{"compound": "C16H13IOSe", "space_group": "P-1", "method": "r²SCAN+rVV10", "unit cell volume [Å³]": 692.5, "number of formula units Z": 2}
{"compound": "TaNb3As4O4", "space_group": "Cm", "method": "DFT (PBEsol)", "unit cell volume (24 atoms) [Å³]": 468.4}
{"compound": "LiSrBi2Br", "space_group": "Pmmn", "method": "r²SCAN+rVV10", "cell volume [Å³]": 288.3, "number of formula units Z": 2}
{"compound": "spinel GaV2O4", "method": "r2SCAN meta-GGA", "unit cell volume (56 atoms) [Å³]": 584.1}
{"compound": "LaCu2HgSi", "space_group": "I4mm", "method": "HISS", "unit cell volume [Å³]": 194.4, "number of atoms in the cell": 10}
{"compound": "Rh2CdGe3", "space_group": "Fmm2", "method": "AM05", "cell volume (Z = 4) [Å³]": 388.9}
{"compound": "CdZn2WN4", "space_group": "Pmn21", "method": "r2SCAN meta-GGA", "unit cell volume [Å³]": 210.2, "number of formula units Z": 2}
{"compound": "white tin (Sn)", "method": "GFN1-xTB (tight binding)", "volume of the unit cell (4 atoms) [Å³]": 88.92}
{"compound": "Ga(NH2)F2", "space_group": "P2_12_12_1", "method": "vdW-DF3-opt2", "volume of the conventional unit cell [Å³]": 223.7, "number of formula units Z": 4}
{"compound": "Hf6Nb2CrIn3", "space_group": "Cmmm", "method": "DFT (PBEsol)", "volume of the unit cell [Å³]": 473.4, "number of formula units Z": 2}
{"compound": "TiSHCl", "space_group": "R3m", "method": "r²SCAN+D3(BJ)", "cell volume V (hexagonal axes, Z = 3) [Å³]": 174.6}
{"compound": "SrPtCu4", "space_group": "P-6m2", "method": "PET-OMAD-S (machine-learned potential)", "cell volume [Å³]": 95.53, "number of atoms in the cell": 6, "volume per atom [Å³]": 15.92}
{"compound": "Mg3IrAu2", "space_group": "P4/mmm", "method": "DFT-LDA", "unit-cell volume (6 atoms) [Å³]": 95.13}
{"compound": "MnSbSe2I", "space_group": "C2/m", "method": "MACE-MPA-0 (machine-learned potential)", "unit cell volume (20 atoms) [Å³]": 563.3, "volume per atom [Å³]": 28.17}
{"compound": "Pd2TlPb3", "space_group": "Fmm2", "method": "r2SCAN meta-GGA", "unit cell volume (Z = 4) [Å³]": 559.0}
{"compound": "LaAgO3", "space_group": "Pm-3m", "method": "r²SCAN+rVV10", "conventional cell volume [Å³]": 66.36, "number of atoms in the cell": 5, "volume per atom [Å³]": 13.27}
{"compound": "AgCo4InSe8", "space_group": "F-43m", "method": "r2SCAN meta-GGA", "cell volume V [Å³]": 1106, "number of formula units Z": 4, "volume per atom [Å³]": 19.75}
{"compound": "Tl3ClBr2", "space_group": "P-3m1", "method": "r2SCAN meta-GGA", "unit cell volume (Z = 1) [Å³]": 215.5}
{"compound": "TiPd2Ag4", "space_group": "C2/m", "method": "PET-OMat-S (machine-learned potential)", "volume of the unit cell [Å³]": 233.4, "number of formula units Z": 2}
{"compound": "GdSbI6", "space_group": "C2", "method": "r²SCAN+rVV10", "cell volume V (Z = 2) [Å³]": 680.0}
{"compound": "BaLaAlO4", "space_group": "I4mm", "method": "r2SCAN meta-GGA", "volume of the unit cell (Z = 2) [Å³]": 190.1}
{"compound": "ZrTiNb4Si12", "space_group": "P2", "method": "DFT (PBEsol)", "unit cell volume [Å³]": 262.1, "number of formula units Z": 1}
{"compound": "AgAl5", "space_group": "Pmmm", "method": "HSE06 hybrid DFT", "cell volume V (Z = 1) [Å³]": 99.39}
{"compound": "BiTe2Se", "space_group": "Cmcm", "method": "r²SCAN+rVV10", "unit cell volume [Å³]": 465.0, "number of formula units Z": 4, "volume per atom [Å³]": 29.06}